Calculated properties

tetragonal Sc₄FeRh₅ in P4/mmm, #123 / DFT-r2SCAN / largest spin moment within a sphere 3.52 μB
monoclinic In₃UBr₆ in P2₁/c, #14 / r2SCAN+U / magnetisation 0.094 T
cubic Ca₃N₂ in Ia3̄, #206 / DFT-r2SCAN / bulk modulus 73 GPa
β-Al₀.₂₅In₀.₂₅Ga₁.₅O₃–β-Al₀.₇₅In₀.₅Ga₀.₇₅O₃ heterointerface (substrate: β-Al₀.₂₅In₀.₂₅Ga₁.₅O₃(2̄01)) / a dielectric-dependent hybrid + spin-orbit coupling / electron barrier from the first layer into the second 0.154 eV / theoretical first layer's gap 4.949 eV / theoretical second layer's gap 4.972 eV